We ran r2SCAN meta-GGA on Zr₂PtN [Cmcm, no. 63] and found that its ratio of absorption cross-section to particle volume for a small sphere suspended in water at wavelengths of 400 to 700 nm is 16 μm²/μm³ and its ratio of absorption cross-section to particle volume for a small sphere suspended in water at wavelengths of 700 to 1350 nm is 5.3 μm²/μm³.
When La₂InBi₄ [P4̄m2, no. 115] is calculated with r2SCAN+rVV10, the ratio of absorption cross-section to particle volume for a small sphere suspended in water at wavelengths of 400 to 700 nm is 13 μm²/μm³ and the ratio of absorption cross-section to particle volume for a small sphere suspended in water at wavelengths of 700 to 1350 nm is 6.2 μm²/μm³.
When Sr4Pt3Si [Pmm2] is calculated with r2SCAN meta-GGA, the ratio of absorption cross-section to particle volume for a small sphere suspended in water at wavelengths of 400 to 700 nm is 19 μm²/μm³ and the ratio of absorption cross-section to particle volume for a small sphere suspended in water at wavelengths of 700 to 1350 nm is 6.6 μm²/μm³.
We ran r2SCAN meta-GGA on CrFe3 [Pm-3n] and found that its ratio of absorption cross-section to particle volume for a small sphere suspended in water at wavelengths of 400 to 700 nm is 11 μm²/μm³ and its ratio of absorption cross-section to particle volume for a small sphere suspended in water at wavelengths of 700 to 1350 nm is 2.7 μm²/μm³.